We ran r2SCAN meta-GGA on RhAsS in Pmn2$_1$ and found that its volume of the conventional unit cell is 101.0 Å³, its number of atoms in the cell is 6 and its volume per atom is 16.83 Å³.